Computed values

r2SCAN+U run on monoclinic Cd1 Ni1 O6 Pu1 [C2/c] finished: formation energy = -1.7 eV/atom
HSE06+D3 run on trigonal O5 Te1 Ti3 [P31m] finished: density = 3.881 g/cm³, mean distance to the nearest neighbour = 2.039 Å, lattice constant a = 5.332 Å, lattice constant c = 6.104 Å, mean distance from the Te site to its 3 nearest neighbours = 2.768 Å
r2SCAN+U run on monoclinic Fr2 O5 Ti2 [C2/m] finished: formation energy = -2.8 eV/atom
DFT (r2SCAN) run on orthorhombic Cu1 Ni4 Pt1 [Cmmm] finished: states at Fermi level with spin-orbit coupling = 1.30 per eV per atom, cohesive energy with spin-orbit coupling = 4.58 eV/atom
r2SCAN+rVV10 run on stibnite antimony trisulfide, at a temperature of 300 K finished: frequency below which heat is carried in 100 nm grains (50%) = 41 cm-1, frequency below which heat is carried in 100 nm grains (90%) = 133 cm-1
DFT (r2SCAN) run on MnFe2Sn3 [Cmmm] finished: electrons per atom (filled shells, Sn 5p) = 2.9, band centre from the Fermi level (filled shells, Sn 5p) = -3.49 eV
r2SCAN+rVV10 run on film of 4H SiC(11-20) on cubic In2O3(100) finished: shortest distance across = 1.62 Å
r2SCAN+U run on NiAlCrO4 [P41] finished: other spins edge below the valence band top = 0.71 eV, other spins edge above the conduction band bottom = 1.27 eV